First-principles data

[r2SCAN] BaPd2Ge [R-3m]: enthalpy of formation = -0.68 eV atom⁻¹